Simulation summary

formula; space group; theory; result
hexagonal Zr2HfO; P6_3/mmc; r2SCAN; volume of the unit cell (Z = 2) 141.9 Å³
HfTi2Ge; Cmcm; r2SCAN; "unit-cell volume 283.0 Å³; number of atoms in the cell 16"
cubic PbSn3Cu2; Pn-3m; PET-OMat-S (machine-learned potential); "cell volume 281.9 Å³; number of formula units Z 2"
trigonal AlZnPS; P3m1; HSEsol; "volume of the unit cell 79.16 Å³; number of formula units Z 1; volume per atom 19.79 Å³"